GLLB-SC gives K2NiF4-type SnBa2O4 a mean electron mass of 0.46 electron masses.